Calculated properties

Task: estimate the HSE06+SOC result for electrons as charge carriers in Li3AlMo2O6(AsO4)2 (P-1).
Answer: peak relaxation-time-normalized power factor at 300 K 8.3 ×10¹⁰ W/(m K² s), peak relaxation-time-normalized power factor at 600 K 11 ×10¹⁰ W/(m K² s) and peak relaxation-time-normalized power factor at 900 K 11 ×10¹⁰ W/(m K² s)

Q: What does r2SCAN+SOC give for electrons as charge carriers in Mg2InSbN4 (Pmn21)?
A: The peak relaxation-time-normalized power factor at 300 K is 1.7 ×10¹⁰ W/(m K² s), the peak relaxation-time-normalized power factor at 600 K is 4.6 ×10¹⁰ W/(m K² s) and the peak relaxation-time-normalized power factor at 900 K is 8.2 ×10¹⁰ W/(m K² s).

Task: estimate the HSE06+SOC result for positive charge carriers (holes) in BaSnS2 (P21/c).
Answer: maximum S²σ/τ at 300 K for abs(S) ≥ 100 μV/K 5.6 ×10¹⁰ W/(m K² s)

Q: What does HSE06+SOC give for holes in BeSe (P42/mnm)?
A: The maximum S²σ/τ at 300 K for abs(S) ≥ 100 μV/K is 5.8 ×10¹⁰ W/(m K² s) and the maximum S²σ/τ at 600 K for abs(S) ≥ 100 μV/K is 19 ×10¹⁰ W/(m K² s).

Q: What does r2SCAN+SOC give for electrons as charge carriers in TeSe5 (C2) (remark: The undoped crystal's own electrons and holes change the coefficient by 10 μV/K or more up to 10¹⁸ per cm³ at 900 K, and the second set's often at heavier doping and lower temperature too. Those values hang on the gap, and on giving electrons and holes the same relaxation time. r2SCAN usually makes a gap too narrow. HSE06 gives these bands a gap of 1.30 eV)?
A: The maximum S²σ/τ at 300 K for abs(S) ≥ 100 μV/K is 3.7 ×10¹⁰ W/(m K² s) and the maximum S²σ/τ at 600 K for abs(S) ≥ 100 μV/K is 26 ×10¹⁰ W/(m K² s).

Q: What does r2SCAN+SOC give for electrons as charge carriers in Ca2AlF7 (Pnma)?
A: The peak relaxation-time-normalized power factor at 300 K is 3.3 ×10¹⁰ W/(m K² s), the peak relaxation-time-normalized power factor at 600 K is 9.0 ×10¹⁰ W/(m K² s) and the peak relaxation-time-normalized power factor at 900 K is 16 ×10¹⁰ W/(m K² s).

Q: What does r2SCAN+SOC give for holes in BaCu2SiS4 (I222)?
A: The peak relaxation-time-normalized power factor at 300 K is 3.3 ×10¹⁰ W/(m K² s), the peak relaxation-time-normalized power factor at 600 K is 8.7 ×10¹⁰ W/(m K² s) and the peak relaxation-time-normalized power factor at 900 K is 14 ×10¹⁰ W/(m K² s).

Task: estimate the HSE06+SOC result for positive charge carriers (holes) in YAuGe (P63mc).
Answer: peak relaxation-time-normalized power factor at 300 K 0.99 ×10¹⁰ W/(m K² s), peak relaxation-time-normalized power factor at 600 K 4.1 ×10¹⁰ W/(m K² s) and peak relaxation-time-normalized power factor at 900 K 9.1 ×10¹⁰ W/(m K² s)

Q: What does r2SCAN+SOC give for electrons as charge carriers in chalcopyrite CuGaS2 (I-42d)?
A: The maximum S²σ/τ at 900 K for abs(S) ≥ 100 μV/K is 8.0 ×10¹⁰ W/(m K² s).

Task: estimate the r2SCAN+SOC result for electrons as charge carriers in Ag2BiScS4 (P2/m) (remark: The undoped crystal's own electrons and holes change the coefficient by 10 μV/K or more up to 10¹⁸ per cm³ at 900 K, and the second set's often at heavier doping and lower temperature too. Those values hang on the gap, and on giving electrons and holes the same relaxation time. r2SCAN usually makes a gap too narrow. HSE06 gives these bands a gap of 1.15 eV).
Answer: maximum S²σ/τ at 300 K for abs(S) ≥ 100 μV/K 20 ×10¹⁰ W/(m K² s)

Task: estimate the r2SCAN+SOC result for electrons as charge carriers in BaSr4O5 (C2/m).
Answer: peak relaxation-time-normalized power factor at 300 K 10 ×10¹⁰ W/(m K² s), peak relaxation-time-normalized power factor at 600 K 30 ×10¹⁰ W/(m K² s) and peak relaxation-time-normalized power factor at 900 K 53 ×10¹⁰ W/(m K² s)

Task: estimate the HSE06+SOC result for positive charge carriers (holes) in Na2BO2(OH) (Pnma).
Answer: peak relaxation-time-normalized power factor at 300 K 17 ×10¹⁰ W/(m K² s), peak relaxation-time-normalized power factor at 600 K 25 ×10¹⁰ W/(m K² s) and peak relaxation-time-normalized power factor at 900 K 26 ×10¹⁰ W/(m K² s)

Task: estimate the HSE06+SOC result for electrons as charge carriers in Zn3Al2S6 (R3).
Answer: maximum S²σ/τ at 300 K for abs(S) ≥ 100 μV/K 2.0 ×10¹⁰ W/(m K² s) and maximum S²σ/τ at 600 K for abs(S) ≥ 100 μV/K 6.1 ×10¹⁰ W/(m K² s)

Q: What does r2SCAN+SOC give for holes in Cu2ZrTeSe2 (C2/m) (remark: The undoped crystal's own electrons and holes change the coefficient by 10 μV/K or more up to 10¹⁸ per cm³ at 300 K, up to 10¹⁹ at 600 K and up to 10²⁰ at 900 K, and the second set's often at heavier doping and lower temperature too. Those values hang on the gap, and on giving electrons and holes the same relaxation time. r2SCAN usually makes a gap too narrow. HSE06 gives these bands a gap of 0.57 eV)?
A: The peak relaxation-time-normalized power factor at 300 K is 5.9 ×10¹⁰ W/(m K² s), the peak relaxation-time-normalized power factor at 600 K is 11 ×10¹⁰ W/(m K² s) and the peak relaxation-time-normalized power factor at 900 K is 14 ×10¹⁰ W/(m K² s).

Task: estimate the HSE06+SOC result for positive charge carriers (holes) in cubic Na3Sb.
Answer: peak relaxation-time-normalized power factor at 300 K 9.2 ×10¹⁰ W/(m K² s), peak relaxation-time-normalized power factor at 600 K 32 ×10¹⁰ W/(m K² s) and peak relaxation-time-normalized power factor at 900 K 58 ×10¹⁰ W/(m K² s)

Task: estimate the r2SCAN+SOC result for electrons as charge carriers in SrPS4 (P-1).
Answer: peak relaxation-time-normalized power factor at 300 K 13 ×10¹⁰ W/(m K² s), peak relaxation-time-normalized power factor at 600 K 18 ×10¹⁰ W/(m K² s) and peak relaxation-time-normalized power factor at 900 K 18 ×10¹⁰ W/(m K² s)

Task: estimate the HSE06+SOC result for positive charge carriers (holes) in CdZn2O3 (Cc).
Answer: peak relaxation-time-normalized power factor at 300 K 20 ×10¹⁰ W/(m K² s), peak relaxation-time-normalized power factor at 600 K 51 ×10¹⁰ W/(m K² s) and peak relaxation-time-normalized power factor at 900 K 76 ×10¹⁰ W/(m K² s)

Q: What does HSE06+SOC give for electrons as charge carriers in pyrochlore Lu2Ti2O7 (Fd-3m)?
A: The maximum S²σ/τ at 300 K for abs(S) ≥ 100 μV/K is 6.9 ×10¹⁰ W/(m K² s).

Q: What does r2SCAN+SOC give for positive charge carriers (holes) in Zn3SeS2 (Cc)?
A: The peak relaxation-time-normalized power factor at 300 K is 13 ×10¹⁰ W/(m K² s), the peak relaxation-time-normalized power factor at 600 K is 40 ×10¹⁰ W/(m K² s) and the peak relaxation-time-normalized power factor at 900 K is 67 ×10¹⁰ W/(m K² s).

Task: estimate the r2SCAN+SOC result for electrons as charge carriers in Sb3SeS3 (P-1) (remark: The undoped crystal's own electrons and holes change the coefficient by 10 μV/K or more up to 10²¹ per cm³ at 300 K, up to 10²¹ at 600 K and up to 10²¹ at 900 K, and the second set's often at heavier doping and lower temperature too. Those values, of which some even have their sign reversed, hang on the overlap, and on giving electrons and holes the same relaxation time. r2SCAN can close a real gap. HSE06 gives these bands no gap).
Answer: peak relaxation-time-normalized power factor at 300 K 0.0082 ×10¹⁰ W/(m K² s), peak relaxation-time-normalized power factor at 600 K 0.084 ×10¹⁰ W/(m K² s) and peak relaxation-time-normalized power factor at 900 K 0.28 ×10¹⁰ W/(m K² s)

Q: What does r2SCAN+SOC give for electrons as charge carriers in Mg3Si9B36C (R3m)?
A: The peak relaxation-time-normalized power factor at 300 K is 8.5 ×10¹⁰ W/(m K² s), the peak relaxation-time-normalized power factor at 600 K is 21 ×10¹⁰ W/(m K² s) and the peak relaxation-time-normalized power factor at 900 K is 33 ×10¹⁰ W/(m K² s).

Task: estimate the HSE06+SOC result for electrons as charge carriers in Ag2MgGeTe4 (I-42m).
Answer: maximum S²σ/τ at 300 K for abs(S) ≥ 100 μV/K 4.6 ×10¹⁰ W/(m K² s)

Task: estimate the HSE06+SOC result for electrons as charge carriers in tetragonal BaTiO3.
Answer: peak relaxation-time-normalized power factor at 300 K 9.3 ×10¹⁰ W/(m K² s), peak relaxation-time-normalized power factor at 600 K 23 ×10¹⁰ W/(m K² s) and peak relaxation-time-normalized power factor at 900 K 37 ×10¹⁰ W/(m K² s)

Q: What does r2SCAN+SOC give for holes in InGaS2 (I4/mcm) (remark: The undoped crystal's own electrons and holes change the coefficient by 10 μV/K or more up to 10²⁰ per cm³ at 300 K, up to 10²⁰ at 600 K and up to 10²⁰ at 900 K, and the second set's often at heavier doping and lower temperature too. Those values, of which some even have their sign reversed, hang on the overlap, and on giving electrons and holes the same relaxation time. r2SCAN can close a real gap. HSE06 gives these bands no gap)?
A: The peak relaxation-time-normalized power factor at 300 K is 14 ×10¹⁰ W/(m K² s), the peak relaxation-time-normalized power factor at 600 K is 44 ×10¹⁰ W/(m K² s) and the peak relaxation-time-normalized power factor at 900 K is 67 ×10¹⁰ W/(m K² s).

Task: estimate the r2SCAN+SOC result for positive charge carriers (holes) in krieselite (Al2GeO4F2).
Answer: peak relaxation-time-normalized power factor at 300 K 7.4 ×10¹⁰ W/(m K² s), peak relaxation-time-normalized power factor at 600 K 16 ×10¹⁰ W/(m K² s) and peak relaxation-time-normalized power factor at 900 K 20 ×10¹⁰ W/(m K² s)

Q: What does HSE06+SOC give for positive charge carriers (holes) in ZnSnSbP (Cc)?
A: The peak relaxation-time-normalized power factor at 300 K is 5.2 ×10¹⁰ W/(m K² s), the peak relaxation-time-normalized power factor at 600 K is 20 ×10¹⁰ W/(m K² s) and the peak relaxation-time-normalized power factor at 900 K is 41 ×10¹⁰ W/(m K² s).

Task: estimate the r2SCAN+SOC result for positive charge carriers (holes) in SrSn2As2 (R-3m) (remark: The undoped crystal's own electrons and holes change the coefficient by 10 μV/K or more up to 10¹⁹ per cm³ at 300 K, up to 10²⁰ at 600 K and up to 10²⁰ at 900 K, and the second set's often at heavier doping and lower temperature too. Those values, of which some even have their sign reversed, hang on the gap, and on giving electrons and holes the same relaxation time. r2SCAN usually makes a gap too narrow. HSE06 gives these bands a gap of 0.03 eV).
Answer: peak relaxation-time-normalized power factor at 300 K 5.5 ×10¹⁰ W/(m K² s), peak relaxation-time-normalized power factor at 600 K 16 ×10¹⁰ W/(m K² s) and peak relaxation-time-normalized power factor at 900 K 24 ×10¹⁰ W/(m K² s)

Task: estimate the r2SCAN+SOC result for electrons in Pt5InP (P4/mmm) (remark: The undoped crystal's own electrons and holes change the coefficient by 10 μV/K or more up to 10²¹ per cm³ at 300 K, up to 10²¹ at 600 K and up to 10²¹ at 900 K, and the second set's often at heavier doping and lower temperature too. Those values hang on the overlap, and on giving electrons and holes the same relaxation time. r2SCAN can close a real gap. HSE06 gives these bands no gap).
Answer: peak relaxation-time-normalized power factor at 300 K 0.55 ×10¹⁰ W/(m K² s), peak relaxation-time-normalized power factor at 600 K 2.7 ×10¹⁰ W/(m K² s) and peak relaxation-time-normalized power factor at 900 K 6.4 ×10¹⁰ W/(m K² s)

Q: What does HSE06+SOC give for positive charge carriers (holes) in NaSb (P21/c)?
A: The maximum S²σ/τ at 300 K for abs(S) ≥ 100 μV/K is 11 ×10¹⁰ W/(m K² s).

Task: estimate the r2SCAN+SOC result for holes in Ta2CrB2 (P4/mbm) (remark: The undoped crystal's own electrons and holes change the coefficient by 10 μV/K or more up to 10²¹ per cm³ at 300 K, up to 10²¹ at 600 K and up to 10²¹ at 900 K, and the second set's often at heavier doping and lower temperature too. Those values hang on the overlap, and on giving electrons and holes the same relaxation time. r2SCAN can close a real gap).
Answer: peak relaxation-time-normalized power factor at 300 K 2.5 ×10¹⁰ W/(m K² s), peak relaxation-time-normalized power factor at 600 K 4.9 ×10¹⁰ W/(m K² s) and peak relaxation-time-normalized power factor at 900 K 4.1 ×10¹⁰ W/(m K² s)

Task: estimate the r2SCAN+SOC result for electrons as charge carriers in cubic double perovskite Ba2ZnWO6.
Answer: peak relaxation-time-normalized power factor at 300 K 17 ×10¹⁰ W/(m K² s), peak relaxation-time-normalized power factor at 600 K 30 ×10¹⁰ W/(m K² s) and peak relaxation-time-normalized power factor at 900 K 32 ×10¹⁰ W/(m K² s)

Q: What does HSE06+SOC give for electrons as charge carriers in MgBeS2 (I-42d)?
A: The peak relaxation-time-normalized power factor at 300 K is 3.7 ×10¹⁰ W/(m K² s), the peak relaxation-time-normalized power factor at 600 K is 15 ×10¹⁰ W/(m K² s) and the peak relaxation-time-normalized power factor at 900 K is 30 ×10¹⁰ W/(m K² s).